Calculated properties

compound  space group  method  result
Nb3W3AlSn  R3  OFR2  conventional cell volume (hexagonal axes, 24 atoms) 401.5 Å³
RuNiGaAl  Pmmm  HSE  unit cell volume (4 atoms) 50.26 Å³